Calculated properties

With r²SCAN, we obtain for KZnP (P6₃/mmc, #194) a conduction-band density of states effective mass of 0.49 m0, a m*e along the lightest axis of 0.33 m0, an effective electron mass mn* in the direction of largest mass of 0.56 m0, a vertical energy gap from the conduction band edge to the next band up of 0.85 eV, a hole DOS mass of 1.27 m0 and a minimum eigenvalue of the hole effective-mass tensor of 0.31 m0.

Calculations on MoMn₂B (Cmcm, #63) with a learned potential, quasi-harmonic to first order, on a structure that the potential relaxed and DFT didn't yield an average linear thermal expansion coefficient at 300 K (machine-learning potential) of 8.9 ×10⁻⁶ K⁻¹, an average Grüneisen parameter at 300 K from a machine-learning potential of 2.02, a constant-volume temperature derivative of pressure at 300 K from a machine-learned force field of 6.44 MPa/K, a MLIP-predicted coefficient of thermal expansion αa at 300 K of 21.7 ×10⁻⁶ K⁻¹, a linear thermal expansion coefficient along the b axis at 300 K from a machine-learned potential of 1.4 ×10⁻⁶ K⁻¹ and a linear thermal expansion coefficient αc at 300 K calculated with a machine learning interatomic potential of 3.7 ×10⁻⁶ K⁻¹.

With GGA-PBEsol, we obtain for LuAu₂ (Fd3̄m, #227) an electronic density of states near the Fermi level (within about 0.2 eV) of 0.785 states/eV per atom, an unscreened plasma energy averaged over polarisation directions of 5.477 eV and a product of resistivity and electron mean free path, averaged over directions of 9.217 10⁻¹⁶ Ω m².

With VASP (PBEsol), we obtain for ZnSe, doped with 10^18 cm⁻³ N, grown at 800 °C with anion share 0 and 10^0 bar of hydrogen, annealed at 800 °C a decimal logarithm of the hole number density per cubic centimetre of 17.76, an acceptor ionisation energy of 0.0820 eV and a supersaturation expressed as a chemical potential difference of -0.280 eV.

With PET-OMat-S (machine-learned potential), we obtain for Cu₁₂Sn₃Sb (Pmm2, #25) (+1.5% biaxial strain in the (001) plane) an energy relative to the unstrained structure of 2.163 meV atom⁻¹ and an average in-plane normal stress (+ tensile, − compressive) of 1.628 GPa.

With GGA-PBEsol, we obtain for RbCuBr₃ (Pm3̄m, #221) an atomic volume of 26.2 A^3/atom.

With HSE, we obtain for BPH4 (Amm2) a calculated energy gap of 5.90 eV.

Calculations on Ti2CN (I41/amd) with r²SCAN yield a D_calc of 5.16 g cm⁻³, an energy above the convex hull of competing phases of -7 meV atom⁻¹, an E_coh of 6.95 eV/atom and a Fermi-level density of states of 0.31 per eV per atom.